DFT results

According to DFT (r2SCAN), Bi3VO7 in No. 2 has an elastic constant (C44) of 34.0 GPa, an elastic constant (C55) of 23.8 GPa, an elastic constant (C66) of 31.0 GPa, an elastic constant (C14) of 10.3 GPa, an elastic constant (C15) of -10.3 GPa and an elastic constant (C16) of -5.4 GPa.

According to DFT (r2SCAN), Ti3VS6 in R-3 has a hydrostatic bulk modulus of 67.7 GPa.

At the DFT (r2SCAN) level, a (210) slab of Sb3O4Cl in No. 13 (SbOCl termination above Sb, from the bulk band edges) shows a surface ionization energy of 6.24 eV.

At the DFT (r2SCAN) level, Pd3Al in No. 221 shows a lattice constant a of 3.875 Å, a density of 9.883 g/cm³, a mean distance to the nearest neighbour of 2.740 Å and a shortest distance from Pd to another atom of 2.740 Å.

At the DFT (r2SCAN) level, a (110) slab of BaMg2Si2O7 in No. 15 (half a plane of O termination above O, from the bulk band edges) shows a surface ionization energy of 7.21 eV.

At the PBEsol+DMFT at 600 K with a fixed double counting level, BaSm2CoO5 in No. 71 (double counting: fixed, bands: pbesol, kelvin: 600) (remark: 4f levels left out) shows a magnetic ions' share of the states at the poorer edge of the gap by DMFT, taken as 0 if there is no gap or a wide band sets it of 44 %.

According to DFT (r2SCAN), V5Ge3 in No. 193 has a net magnetic moment of 0.20 μB/atom.

At the DFT (r2SCAN) level, SrPd4Si2 in No. 136 shows a computed band gap of 0.00 eV.

At the DFT (r2SCAN) level, CaLaZnIn in No. 44 shows a density of states within about 0.4 eV of the Fermi level of 0.515 states/eV per atom.

At the r2SCAN+U+rVV10 level, HoCrBr6 in C2 (remark: 4f levels left out) shows an energy above hull of 20 meV/atom, a density of 4.80 g/cm³ and a net moment without 4f moments of 3 μB per formula unit.

At the r2SCAN+rVV10 level, TlAg4Se3 in No. 123 shows a width of the hyperbolic range of photon energy of 0.00 eV, a chroma C* of 6, a lightness L* of 62, a redness a* of 1, a yellowness b* of 6 and a least plasma energy over polarisations of 1.34 eV.

According to BLYP, NbCu2 in No. 191 (remark: without LO-TO splitting) has a highest zone-center phonon frequency of 232 cm-1.

At the SevenNet-0 (machine-learned potential) level, Ga4AlPSb4 in No. 160 shows a bulk modulus of 44 GPa.

According to hybrid DFT (HSE06), CsRbInSb2 in No. 62 has a computed least direct gap of 1.28 eV.

According to DFT (r2SCAN), HfPd in P21/m has a volume of 18.5 Å³/atom.

According to TM, CdO in No. 225 has a density of states within about 0.4 eV of the Fermi level of 0.289 states/eV per atom.

At the r2SCAN+rVV10 level, hexagonal CdS (0001)A covered by rhombohedral MoS2 (0001) shows a work of separation of 0.359 J/m², a shortest distance across of 3.21 Å and an interface dipole of -0.242 eV.

At the DFT-LDA level, PtNO2F6 in No. 65 (remark: doubtful: the run may have ended in a false, metastable or unconverged electronic or spin state) shows a volume of 11.2 Å³/atom.

According to r2SCAN+rVV10, hexagonal V2AlC (0001) covered by cubic Ca (111) has a work of separation of 2.31 J/m², a shortest distance across of 2.88 Å and a contact potential of -1.77 eV.

At the r2SCAN+rVV10 level, K3AgTe4 in No. 71 shows a unscreened plasma energy of free electrons of 4.16 eV, a least unscreened plasma energy over polarisations of 0.25 eV, a lowest plasmon of 10.12 eV, a plasmonic quality −ε1/ε2 at 633 nm of 0.34 and a sunlight absorbed by an opaque piece of 61 %.

According to DFT (r2SCAN), a randomly substituted solid solution of Ti0.25V0.75Al3 in No. 139 has a volume of 14.7 Å³/atom.

According to r2SCAN+rVV10 shifted to the HSE06 gap, TlPmCdCl6 in No. 163 (remark: 4f levels left out) has an onset of direct absorption at 1 per μm of 4.97 eV, a computed onset above band gap of 0.39 eV, an onset of direct absorption at 10 per μm of 5.54 eV, a direct absorption at 589 nm of 0.00 per μm and an efficiency of an ideal solar cell 0.5 μm thick by direct absorption of 0.0 %.

According to DFT (r2SCAN), Fe7Pt in No. 229 has a formation energy of -0.12 eV/atom.

According to r2SCAN+rVV10 with HSE06 band edges, the Ir (111)/ZrO2 (101) (tetragonal zirconia type) interface has an electron barrier of 2.42 eV.